1. MgCdSi₂Sb₂As₂ (space group C2): r2SCAN meta-GGA volume of the conventional unit cell 428.7 Å³, number of formula units Z 2, volume per atom 26.80 Å³
2. Zn8Sn3GeO16 (space group Cm): DFT (PBEsol) conventional cell volume 637.0 Å³, number of formula units Z 2
3. HgSn₄Se₅ (space group R-3m): DFT (PBEsol) volume of the conventional unit cell (hexagonal axes) 768.6 Å³, number of formula units Z 3
4. GeBiSbTe₄ (space group C2/m): PET-MAD-S 1.6 (machine-learned potential) volume of the unit cell (28 atoms) 860.5 Å³